## cubic BeHg3Se4 in P-43m, No. 215
G0W0@r²SCAN (with r²SCAN's spin-orbit coupling added) results
calculated minimum direct band gap (G0W0+SOC): 0.76 eV
calculated ΔEg (direct minus fundamental, SOC-corrected G0W0): 0.00 eV

## Ga2GeI8 in C2/m
G0W0@r²SCAN (with r²SCAN's spin-orbit coupling added) results
calculated minimum direct band gap (G0W0+SOC): 3.32 eV
calculated ΔEg (direct minus fundamental, SOC-corrected G0W0): 0.19 eV

## SrGeO3 in Pm-3m
G0W0@r²SCAN (with r²SCAN's spin-orbit coupling added) results
calculated minimum direct band gap (G0W0+SOC): 3.24 eV
calculated ΔEg (direct minus fundamental, SOC-corrected G0W0): 0.71 eV

## orthorhombic CdCaO2 in Pmma, No. 51
G0W0@r²SCAN (with r²SCAN's spin-orbit coupling added) results
calculated minimum direct band gap (G0W0+SOC): 3.37 eV
calculated ΔEg (direct minus fundamental, SOC-corrected G0W0): 0.84 eV